Calculated properties

Compound, Space group, Theory, Result
Pd3Zn intermetallic, #166, PET-OMat-S (machine-learned potential), volume of the conventional unit cell (hexagonal axes) 180.1 Å³; number of atoms in the cell 12; volume per atom 15.01 Å³
LiZnP, F-43m, PET-MAD-S 1.6 (machine-learned potential), volume of the conventional unit cell (Z = 4) 186.2 Å³; volume per atom 15.51 Å³
AgLaOSe, #166, r2SCAN meta-GGA, volume of the conventional unit cell (hexagonal axes) 499.4 Å³; number of formula units Z 6
SbSiTe3, #148, r2SCAN+rVV10, "volume of the conventional unit cell (hexagonal axes, 30 atoms) 972.9 Å³"
magnesium vanadium oxide MgV3O8, #12, r2SCAN+U, volume of the conventional unit cell 285.1 Å³; number of atoms in the cell 24
α-AlHO2, -, PBE+D3(BJ), volume of the conventional unit cell (Z = 4) 118.1 Å³; volume per atom 7.379 Å³
Ga7P3As3Sb, Imm2, GGA-PBEsol, volume of the conventional unit cell (Z = 2) 624.0 Å³
Ba8Ga4HfO24Te2Ti, #166, r2SCAN meta-GGA, volume of the conventional unit cell (hexagonal axes) 1625 Å³; number of formula units Z 3
CeCo3B2, P6/mmm, RPBE, volume of the conventional unit cell 67.68 Å³; number of formula units Z 1; volume per atom 11.28 Å³
scandium niobium germanide ScNbGe, #139, r2SCAN+SOC, volume of the conventional unit cell (Z = 4) 226.5 Å³
Ba2AuBi intermetallic, #225, HISS+SOC, volume of the conventional unit cell 581.7 Å³; number of atoms in the cell 16
TiMo2 intermetallic, #63, r2SCAN meta-GGA, volume of the conventional unit cell (12 atoms) 188.2 Å³; volume per atom 15.69 Å³
AgAu2CaIn3Y2, #44, PET-MAD-S 1.6 (machine-learned potential), volume of the conventional unit cell (Z = 4) 830.9 Å³; volume per atom 23.08 Å³
F2Xe, #139, r2SCAN+rVV10, volume of the conventional unit cell (6 atoms) 121.3 Å³
LaNO2Ti, #4, r2SCAN meta-GGA, volume of the conventional unit cell (Z = 4) 246.2 Å³
Zn2TiTe4, Cm, r2SCAN+rVV10, volume of the conventional unit cell 4263 Å³; number of formula units Z 22
AgAlBr3I, #1, r2SCAN meta-GGA, volume of the conventional unit cell 212.0 Å³; number of formula units Z 1
β-InSe, -, rev-vdW-DF2, volume of the conventional unit cell 240.3 Å³; number of atoms in the cell 8
hafnium tungsten titanium oxide HfW2TiO8, #65, PET-OMAD-S (machine-learned potential), volume of the conventional unit cell 270.4 Å³; number of formula units Z 2; volume per atom 11.27 Å³
Ge8Ni3Pt5Si8, #139, MACE-MPA-0 (machine-learned potential), volume of the conventional unit cell (Z = 2) 795.8 Å³
AgCd2GaTe4, Pmn21, MACE-MPA-0 (machine-learned potential), volume of the conventional unit cell (16 atoms) 549.5 Å³; volume per atom 34.34 Å³
titanium tantalum carbide Ti3Ta2C4, #12, SevenNet-l3i5 (machine-learned potential), volume of the conventional unit cell 209.5 Å³; number of atoms in the cell 18